HSE run on Ag4Zn2SnSiO8 in P1, -2.4% biaxial strain in the (100) plane finished: calculated minimum direct band gap = 1.668 eV, strain energy = 6.367 meV atom⁻¹, mean in-plane stress σ∥ (positive = tensile) = -2.776 GPa
HISS run on InGa4P3Sb2 in R3m finished: calculated minimum direct band gap = 0.456 eV, directionally averaged hole effective mass (harmonic mean) = 0.183 mₑ